Computed values

| crystal | symmetry | case | method | computed band gap [eV] | observed |
|---|---|---|---|---|---|
| Mn2Pd3Au3 | Pmmm | - | vdW-DF-cx | 0.00 | - |
| InGa5Al2P2As6 | Fmm2 | -3% biaxial strain in the (001) plane | HSE06 | 1.66 | - |
| Mn$_{2}$AlZn | No. 123 | - | rSCAN | 0.00 | - |
| La$_{5}$YAu$_{4}$Ag$_{2}$ | No. 107 | - | HSE06 | 0.00 | - |
| LaTiO2N | Imma | - | HSE06 | 2.06 | - |
| aluminium niobate | No. 65 | - | SCAN+rVV10 | 1.83 | - |
| ordered CsI$_{0.75}$Br$_{0.25}$ | No. 65 | - | HSE06 | 4.96 | - |
| Hg$_{3}$BeTe$_{4}$ | No. 215 | - | HSE06 | 0.93 | - |
| hexagonal zinc sulphide | - | - | HSE06 | 3.45 | band gap 3.91 eV (2H, 2 K, gap at Gamma) |
| Sc$_{2}$Sn$_{3}$N$_{4}$ | No. 164 | - | HSE06 | 0.00 | - |
| La3RuGe3 | C2/m | - | r2SCAN | 0.00 | - |
| Ca$_{3}$PdGa$_{3}$Sn$_{2}$ | No. 189 | - | PBEsol | 0.00 | - |